DFT results

Q: What does linear response in r2SCAN give for tetragonal In4As3S [I-42m]?
A: The electron-phonon mass enhancement parameter λ at the r2SCAN level, after any spin-orbit coupling correction is 0.46.

Q: What does linear response in r2SCAN give for CaPd5 [P6/mmm]?
A: The electron-phonon mass enhancement parameter λ at the r2SCAN level, after any spin-orbit coupling correction is 0.44.